Calculated properties

Compound & Symmetry & Method & Electron-phonon coupling parameter λel-ph \\
\hline
B1 Ba1 Ir2 P1 & #107 & linear response in r2SCAN & 0.23 \\
NaSrPt2H6 & P4/mmm & linear response in r2SCAN & 0.66 \\